[PBEsol+DMFT] Ti2NbAl3 (P-3m1): γel = 8.442 mJ/(mol K²)
[PBEsol+DMFT] ZrRuCoAl (F-43m, no. 216): γel = 1.328 mJ/(mol K²)
[PBEsol+DMFT] Pt2NiCu4 (C2/m, no. 12): γel = 13.006 mJ/(mol K²)
[PBEsol+DMFT] CsCl-type RhAl, -3% (110) biaxial strain: γel = 1.236 mJ/(mol K²)
[PBEsol+DMFT] Ni2PtAg5 (Cmmm, no. 65): γel = 25.568 mJ/(mol K²)
[PBEsol+DMFT] V2BC (Amm2, no. 38): γel = 6.060 mJ/(mol K²)
[PBEsol+DMFT] Co4Cu3 (R-3m): γel = 60.655 mJ/(mol K²)
[PBEsol+DMFT] Ti5CrSn2O (Cm, no. 8): γel = 23.400 mJ/(mol K²)
[PBEsol+DMFT] CsCl-type RhIn (Pm-3m): γel = 4.454 mJ/(mol K²)
[PBEsol+DMFT] Ni2Se3 (R-3, no. 148): γel = 7.615 mJ/(mol K²)
[PBEsol+DMFT] WV3Se8 (Cm, no. 8): γel = 41.70 mJ/(mol K²)
[PBEsol+DMFT] ScNi3B2 (P6/mmm, no. 191): γel = 11.784 mJ/(mol K²)
[PBEsol+DMFT] RhNi4Cu4(110) surface (I4/mmm, no. 139), 10.7 Å slab: γel = 75.798 mJ/(mol K²)
[PBEsol+DMFT] Ti2TaAl5 (I4/mmm, no. 139): γel = 15.392 mJ/(mol K²)
[PBEsol+DMFT] Rh7Pt (Immm, no. 71): γel = 31.408 mJ/(mol K²)
[PBEsol+DMFT] MnCo4Fe4 (I4/mmm, no. 139): γel = 71.892 mJ/(mol K²)